DFT results

TiCl4 (P21/c)
functional: SCAN
unit cell volume: 620.0 Å³
number of atoms in the cell: 20
volume per atom: 31.00 Å³

RbFeCl4 (Cmcm)
functional: r2SCAN+U
unit cell volume (24 atoms): 673.0 Å³
volume per atom: 28.04 Å³

SrLaSn4 (P2/m)
functional: WC
unit cell volume (Z = 1): 185.3 Å³
volume per atom: 30.88 Å³

Br2 Cl2 Te2 (No. 1)
functional: r2SCAN+rVV10
unit cell volume: 187.6 Å³
number of formula units Z: 1
volume per atom: 31.27 Å³

α-Sn
functional: DFT (PBE)
unit cell volume: 297.9 Å³
number of atoms in the cell: 8

Au2 Mg1 Pb1 Sn2 (No. 160)
functional: DFT (r2SCAN)
unit cell volume (hexagonal axes): 445.3 Å³
number of atoms in the cell: 18
volume per atom: 24.74 Å³

Al2 As3 B1 (No. 44)
functional: DFT (PBEsol)
unit cell volume: 234.6 Å³
number of atoms in the cell: 12

Ag1 Ba1 La1 Se1 Te2 (No. 63)
functional: r2SCAN+rVV10
unit cell volume (24 atoms): 765.1 Å³

Bi1 Se2 Tl1 (No. 166)
functional: DFT (r2SCAN)
unit cell volume (hexagonal axes, 12 atoms): 361.9 Å³
volume per atom: 30.16 Å³

Bi1 Hg1 Li3 S4 (No. 8)
functional: r2SCAN+rVV10
unit cell volume: 742.0 Å³
number of atoms in the cell: 36

Ge1 La1 Mg1 Si1 (No. 141)
functional: DFT (r2SCAN)
unit cell volume (Z = 8): 706.2 Å³

MgYZn (P-62m)
functional: PET-OMAD-S (machine-learned potential)
unit cell volume: 197.4 Å³
number of atoms in the cell: 9

NaFeO2 (P3121)
functional: r2SCAN+U
unit cell volume (Z = 3): 160.1 Å³

Al3 P1 S3 (No. 7)
functional: r2SCAN+rVV10
unit cell volume (14 atoms): 297.1 Å³

Hf1 I8 Zr3 (No. 160)
functional: SevenNet-0+D3(BJ) (machine-learned potential)
unit cell volume (hexagonal axes): 1134 Å³
number of formula units Z: 3
volume per atom: 31.49 Å³

CuTi2TaS6 (P-31m)
functional: r2SCAN+rVV10
unit cell volume (Z = 1): 175.2 Å³

Al2 Ti1 (No. 141)
functional: DFT (r2SCAN)
unit cell volume: 376.8 Å³
number of formula units Z: 8

Cs1 Ge3 Hf3 O16 Rb2 Ta1 (No. 36)
functional: r2SCANh
unit cell volume: 2182 Å³
number of formula units Z: 4

B1 Ca1 Na1 O3 (No. 198)
functional: DFT (r2SCAN)
unit cell volume: 346.8 Å³
number of formula units Z: 4

C1 Ca1 Cd1 (No. 216)
functional: DFT (r2SCAN)
unit cell volume: 230.8 Å³
number of formula units Z: 4

As3 Cr1 Fe3 (No. 11)
functional: r2SCAN+rVV10
unit cell volume: 238.6 Å³
number of atoms in the cell: 14

Ge1 Pb1 Sn2 Te4 (No. 6)
functional: r2SCAN+rVV10
unit cell volume: 253.4 Å³
number of formula units Z: 1

HgCr2Se4 (Fd-3m)
functional: r2SCANh
unit cell volume: 1265 Å³
number of atoms in the cell: 56
volume per atom: 22.59 Å³

Cl6 I1 Nb3 Te1 (No. 156)
functional: r2SCAN+rVV10
unit cell volume (Z = 1): 283.8 Å³